{"formula": "B5C2N5", "sg": "P2/c", "xc": "r²SCAN", "conventional cell volume (Z = 6) [Å³]": 679.7}
{"formula": "SrHI", "sg": "P4/nmm", "xc": "r²SCAN", "conventional cell volume (Z = 2) [Å³]": 164.2, "volume per atom [Å³]": 27.36}
{"formula": "Ge4Sn", "sg": "C2/m", "xc": "GGA-PBEsol", "conventional cell volume [Å³]": 501.3, "number of formula units Z": 4, "volume per atom [Å³]": 25.07}
{"formula": "Ba3I5Cl", "sg": "Amm2", "xc": "r2SCAN+rVV10", "cell volume [Å³]": 703.3, "number of formula units Z": 2}
{"formula": "Li2Pd3SO8", "sg": "R-3m", "xc": "MACE-MPA-0 (machine-learned potential)", "unit cell volume (hexagonal axes, Z = 3) [Å³]": 487.2}
{"formula": "LaPt5", "sg": "P6/mmm", "xc": "GGA-PBE", "cell volume V [Å³]": 114.2, "number of atoms in the cell": 6}
{"formula": "Mg2Pt5Sb", "sg": "Pbam", "xc": "r²SCAN", "cell volume (16 atoms) [Å³]": 255.0}
{"formula": "BiNb2SbS4", "sg": "P-3m1", "xc": "PET-OMat-S (machine-learned potential)", "conventional cell volume [Å³]": 173.2, "number of atoms in the cell": 8}
{"formula": "SrSeO4", "sg": "I41/a", "xc": "r²SCAN", "unit cell volume [Å³]": 334.1, "number of formula units Z": 4}
{"formula": "Co2FeSe4", "sg": "C2/m", "xc": "r²SCAN", "unit cell volume [Å³]": 243.9, "number of formula units Z": 2}
{"formula": "YFe2S2", "sg": "P-3m1", "xc": "r²SCAN", "cell volume V (5 atoms) [Å³]": 81.40}
{"formula": "Zn3GaAlO6", "sg": "R3m", "xc": "DFT-LDA", "cell volume (hexagonal axes, Z = 3) [Å³]": 350.3}
{"formula": "Zn2As2O7", "sg": "C2/m", "xc": "CHGNet 0.3.0 (machine-learned potential)", "volume of the unit cell (Z = 2) [Å³]": 273.7}
{"formula": "C14 TiCr2", "sg": "P63/mmc", "xc": "vdW-DF2", "volume of the conventional unit cell [Å³]": 168.8, "number of atoms in the cell": 12}
{"formula": "BaSr2CaS4", "sg": "Cmmm", "xc": "HSE", "cell volume V [Å³]": 442.6, "number of formula units Z": 2, "volume per atom [Å³]": 27.66}
{"formula": "Mn3Fe4Co", "sg": "C2/m", "xc": "GGA-PBEsol", "volume of the conventional unit cell [Å³]": 173.5, "number of formula units Z": 2}
{"formula": "Nb2O5", "sg": "Pmmn", "xc": "GGA-PBEsol", "volume of the unit cell (14 atoms) [Å³]": 194.1}
{"formula": "AgCuAl2Te4", "sg": "I-42m", "xc": "HSE", "unit-cell volume [Å³]": 465.6, "number of formula units Z": 2}
{"formula": "Cd6SSe2Te3", "sg": "P3m1", "xc": "PET-OMat-S (machine-learned potential)", "cell volume (Z = 1) [Å³]": 388.8}
{"formula": "InTe", "sg": "P63/mmc", "xc": "PET-OMAD-S+D3(BJ) (machine-learned potential)", "volume of the unit cell (Z = 4) [Å³]": 263.2}
{"formula": "δ-WN", "sg": "P-6m2", "xc": "r2SCAN-L", "cell volume V [Å³]": 20.70, "number of atoms in the cell": 2}
{"formula": "MnS", "sg": "P63/mmc", "xc": "GGA-PBE", "cell volume [Å³]": 64.51, "number of atoms in the cell": 4}
{"formula": "HfTiS4", "sg": "Cmmm", "xc": "r²SCAN", "cell volume V [Å³]": 253.0, "number of formula units Z": 2, "volume per atom [Å³]": 21.08}
{"formula": "ScAlN2", "sg": "P3m1", "xc": "PET-OMat-S (machine-learned potential)", "unit cell volume [Å³]": 50.38, "number of formula units Z": 1, "volume per atom [Å³]": 12.59}